Formula & Space group & Theory & V/N [A^3/atom] \\
\hline
Cs2LaTa6O3Br15 & P-31c & r2SCAN+rVV10 & 26 \\
CoGaF$_5$ & C2/c & r2SCAN+U & 12 \\